K2TiOSe2 [C2/m]
functional: r²SCAN+rVV10
unit cell volume: 690.2 Å³
number of atoms in the cell: 24

tetragonal ZnCoVTi$_{2}$Si [P4/nmm]
functional: DFT (r2SCAN)
unit cell volume: 989.3 Å³
number of formula units Z: 12

LiPtSn [F-43m]
functional: SCAN+rVV10
unit cell volume (12 atoms): 225.5 Å³

trigonal Ti$_{3}$S$_{2}$Se$_{2}$Te$_{2}$ [P3m1]
functional: rev-vdW-DF2
unit cell volume: 205.9 Å³
number of atoms in the cell: 9
volume per atom: 22.88 Å³

Cu16Cd7CrO32 [I-4]
functional: r²SCAN+U
unit cell volume (112 atoms): 1173 Å³

cubic Pt$_{2}$Pb$_{2}$O$_{7}$ [Fd$\bar{3}$m]
functional: DFT (r2SCAN)
unit cell volume: 1119 Å³
number of atoms in the cell: 88
volume per atom: 12.72 Å³

rhombohedral AlGa$_{2}$InSb$_{4}$ [R3m]
functional: HISS+SOC
unit cell volume (hexagonal axes): 719.4 Å³
number of formula units Z: 3

tetragonal Co$_{2}$CuO$_{3}$ [I4/mmm]
functional: SevenNet-0 (machine-learned potential)
remark: not the ground state; doubtful: it relaxed to a cell whose proportions differ from the given one's by over 8%
unit cell volume (Z = 2): 116.0 Å³

trigonal WTiZrN$_{3}$ [P3m1]
functional: PET-OMat-S (machine-learned potential)
unit cell volume (6 atoms): 63.79 Å³
volume per atom: 10.63 Å³

triclinic Fe$_{4}$Mn [P$\bar{1}$]
functional: DFT (PBEsol)
unit cell volume: 53.82 Å³
number of atoms in the cell: 5

trigonal Zn$_{3}$Cd$_{2}$MgS$_{6}$ [P3m1]
functional: B3LYP
unit cell volume (12 atoms): 276.6 Å³

monoclinic GaPd$_{2}$Ge [P2$_{1}$]
functional: DFT (r2SCAN)
unit cell volume: 121.1 Å³
number of atoms in the cell: 8

KSn2IrS6 [C2/m]
functional: DFT (r2SCAN)
unit cell volume (Z = 2): 539.4 Å³

orthorhombic Cu$_{3}$AsS$_{4}$ [Pmn2$_{1}$]
functional: hybrid DFT (HSE06)
unit cell volume: 296.6 Å³
number of formula units Z: 2

monoclinic GaInAt$_{6}$ [C2]
functional: BEEF-vdW
unit cell volume: 760.4 Å³
number of formula units Z: 2
volume per atom: 47.52 Å³

tetragonal FeCsP [P4/nmm]
functional: DFT (r2SCAN)
unit cell volume: 199.3 Å³
number of atoms in the cell: 6
volume per atom: 33.22 Å³

CdZn2Se3 [P3m1]
functional: DFT (PBEsol)
unit cell volume: 145.8 Å³
number of atoms in the cell: 6

monoclinic TlMgCsTe$_{2}$ [C2/m]
functional: PET-MAD-S 1.6+D3(BJ) (machine-learned potential)
unit cell volume (Z = 4): 785.8 Å³
volume per atom: 39.29 Å³

rhombohedral Hg$_{2}$SSe [R$\bar{3}$m]
functional: DFT (PBE)
unit cell volume (hexagonal axes): 278.1 Å³
number of formula units Z: 3

trigonal WZrSnTe$_{6}$ [P3m1]
functional: rev-vdW-DF2
unit cell volume (Z = 1): 260.6 Å³
volume per atom: 28.96 Å³

SiC [P-6m2]
functional: rev-vdW-DF2
unit cell volume (4 atoms): 55.20 Å³

monoclinic CuCaBa$_{2}$Sb$_{2}$F$_{14}$ [C2/c]
functional: r²SCAN+U
unit cell volume (80 atoms): 1240 Å³

tetragonal HfGe$_{5}$N$_{8}$ [I$\bar{4}$]
functional: DFT (PBE)
unit cell volume: 348.2 Å³
number of formula units Z: 2
volume per atom: 12.44 Å³

fergusonite lanthanum niobate
functional: PET-OMAD-S (machine-learned potential)
unit cell volume (24 atoms): 335.1 Å³
volume per atom: 13.96 Å³

tetragonal NbCo$_{2}$Ge$_{2}$ [I4/mmm]
functional: hybrid DFT (HSE06)
unit cell volume: 135.0 Å³
number of formula units Z: 2

alpha-molybdenum(VI) oxide [Pnma]
functional: r²SCANh
unit cell volume (16 atoms): 207.4 Å³

orthorhombic AgTl$_{3}$H$_{4}$ [Imm2]
functional: hybrid DFT (HSE06)
unit cell volume: 294.6 Å³
number of formula units Z: 2

tetragonal PbSnCa$_{8}$O$_{10}$ [P4]
functional: SevenNet-0 (machine-learned potential)
unit cell volume: 298.4 Å³
number of atoms in the cell: 20

trigonal WNbCN [P3m1]
functional: DFT (PBEsol)
unit cell volume (4 atoms): 42.07 Å³

hexagonal zirconium monoxide [P$\bar{6}$2m]
functional: r²SCAN+rVV10
unit cell volume: 76.62 Å³
number of atoms in the cell: 6
volume per atom: 12.77 Å³

orthorhombic rubidium dimolybdate (Rb$_{2}$Mo$_{2}$O$_{7}$) [Cmce]
functional: DFT (r2SCAN)
unit cell volume (88 atoms): 1639 Å³

D019 SnV$_{3}$
functional: CHGNet 0.3.0 (machine-learned potential)
unit cell volume: 124.9 Å³
number of atoms in the cell: 8